Simulation summary

formula; space group; theory; result
monoclinic Ag3SnSb; P2_1/m, no. 11; r²SCAN; "energy above the convex hull 114 meV atom⁻¹; cohesion energy 2.78 eV per atom; DOS at E_F 0.36 per eV per atom; γ_band 4.25 mJ/(mol K²); density 8.71 g/cc; formation energy with SOC 0.109 eV per atom"
tetragonal La2Au3Ga4Ge; P-4m2, no. 115; r²SCAN; "energy above the convex hull 12 meV atom⁻¹; cohesion energy 4.06 eV per atom; DOS at E_F 0.36 per eV per atom; γ_band 8.6 mJ/(mol K²); density 9.75 g/cc; formation energy with SOC -0.742 eV per atom"
Zr3Te; I-4; r²SCAN; "energy above the convex hull 0.0 meV atom⁻¹; cohesion energy 5.41 eV per atom; DOS at E_F 0.70 per eV per atom; γ_band 6.64 mJ/(mol K²); density 7.25 g/cc; formation energy with SOC -0.572 eV per atom"
tetragonal NiIr3; P4/mmm, no. 123; r²SCAN; "energy above the convex hull 33 meV atom⁻¹; cohesion energy 6.48 eV per atom; DOS at E_F 0.95 per eV per atom; γ_band 8.96 mJ/(mol K²); density 19.8 g/cc; formation energy with SOC 0.015 eV per atom"
monoclinic Ir4GeSi3; Pm, no. 6; r²SCAN; "energy above the convex hull 20 meV atom⁻¹; cohesion energy 6.42 eV per atom; DOS at E_F 0.46 per eV per atom; γ_band 8.72 mJ/(mol K²); density 13.22 g/cc; formation energy with SOC -0.599 eV per atom"
orthorhombic PdUSe3; Pnma, no. 62; r²SCAN; "energy above the convex hull 4 meV atom⁻¹; cohesion energy 4.52 eV per atom; DOS at E_F 0.07 per eV per atom; γ_band 0.85 mJ/(mol K²); density 8.52 g/cc; formation energy with SOC -1.081 eV per atom"
tetragonal ScRu2Al2; P4/mbm, no. 127; r²SCAN; "energy above the convex hull 59 meV atom⁻¹; cohesion energy 5.41 eV per atom; DOS at E_F 0.39 per eV per atom; γ_band 4.55 mJ/(mol K²); density 6.60 g/cc"
orthorhombic NiCuGa6; Cmmm, no. 65; r²SCAN; "energy above the convex hull 57 meV atom⁻¹; cohesion energy 3.32 eV per atom; DOS at E_F 0.29 per eV per atom; γ_band 5.52 mJ/(mol K²); density 6.98 g/cc"